Computed values

## MnNiRhZn [F-43m]
r2SCAN results
wavelength of the dip in R(λ): 410 nm
R at the reflectance dip: 43 %

## Mg₆Ag₁₀Ga [P3̄1m]
r2SCAN results
wavelength of the dip in R(λ): 520 nm
R at the reflectance dip: 74 %

## Mg6HgPb2 [P-62m]
r2SCAN results
wavelength of the dip in R(λ): 460 nm
R at the reflectance dip: 69 %

## Y2Pd4AlSn3 [P-4m2]
r2SCAN results
wavelength of the dip in R(λ): 390 nm
R at the reflectance dip: 36 %

## Ba2CaPt2 [Immm]
r2SCAN results
wavelength of the dip in R(λ): 410 nm
R at the reflectance dip: 36 %

## Ca2Zn3InGa4 [P-4m2]
r2SCAN results
wavelength of the dip in R(λ): 560 nm
R at the reflectance dip: 53 %

## Nb [Im3̄m]
r2SCAN results
wavelength of the dip in R(λ): 550 nm
R at the reflectance dip: 54 %

## Zr2TiAg [P4/mmm]
r2SCAN results
wavelength of the dip in R(λ): 450 nm
R at the reflectance dip: 53 %